Calculated properties

[HSE06] SrPd2Bi2 (C2/m): computed electronic band gap E_g with SOC included = 0.00 eV [measured: SrPd2Bi2 (CaBe2Ge2 type, P4/nmm): band gap = 0 eV (a metal, no gap)]
[r²SCAN] La4SnCBi (Cmcm): computed electronic band gap E_g with SOC included = 0.00 eV
[r²SCAN] Hf3Mo2Ga3 (P63/mcm, no. 193): computed electronic band gap E_g with SOC included = 0.00 eV
[HSE06] InSbTe2 (R3m, no. 160): computed electronic band gap E_g with SOC included = 0.00 eV